Simulation summary

IrB3 (P6_3/mmc) was studied in r2SCAN, where its unscreened plasma energy of free electrons equals 7.19 eV, its least unscreened plasma energy over polarisations equals 5.00 eV, its plasmonic quality −ε1/ε2 at 633 nm equals 0.53, its sunlight absorbed by an opaque piece equals 43 % and its width of hyperbolic range equals 0.00 eV.